DFT results

rev-vdW-DF2 predicts that Mo$_3$VS$_8$ in Imm2 has a cell volume of 421.4 Å³ and a number of atoms in the cell of 24.

r2SCAN meta-GGA predicts that Li$_2$AcRhH$_8$ in P-3m1 has a unit cell volume of 118.9 Å³ and a number of atoms in the cell of 12.

rev-vdW-DF2 gives SnO in Pnma a unit cell volume of 153.4 Å³, a number of formula units Z of 4 and a volume per atom of 19.18 Å³.

HSE06 hybrid DFT predicts that Ba$_2$MnZn$_2$Sb$_2$O$_2$ in I4/mmm has a unit-cell volume of 391.6 Å³ and a number of formula units Z of 2.

PET-OMat-S (machine-learned potential) predicts that CaBe$_2$P$_2$ in C2/m has a volume of the unit cell (10 atoms) of 160.6 Å³.

DFT (PBEsol) gives CdO in Fm-3m a unit cell volume (8 atoms) of 103.2 Å³ and a volume per atom of 12.90 Å³.

HISS gives Zr3ScAg4Ga4 in C2/m a cell volume of 441.7 Å³ and a number of formula units Z of 2.

optPBE-vdW predicts that Ca2In2Se5 in P-3m1 has a volume of the conventional unit cell of 268.5 Å³ and a number of formula units Z of 1.

MACE-MPA-0 (machine-learned potential) predicts that CdHg2Se3 in C2 (remark: doubtful: it relaxed to a cell whose proportions differ from the given one's by over 8%) has a volume of the conventional unit cell (12 atoms) of 352.6 Å³ and a volume per atom of 29.38 Å³.

SCAN+rVV10 gives TiPdAl in P6$_3$/mmc a unit cell volume of 89.21 Å³, a number of formula units Z of 2 and a volume per atom of 14.87 Å³.

PBEsol+D3(BJ) gives BiSbSeTe2 in C2/m a volume of the unit cell (20 atoms) of 599.1 Å³.

OFR2 gives L10 MnRh in P4/mmm a unit cell volume of 26.95 Å³ and a number of formula units Z of 1.